Simulation summary

rhombohedral ordered Ba0.5Sr0.5F2 (R-3m) by PBE => volume of the unit cell (hexagonal axes) 335.8 Å³, number of atoms in the cell 18
tetragonal intermetallic Nb2Cr (I4/mcm) by HISS => volume of the unit cell 194.3 Å³, number of atoms in the cell 12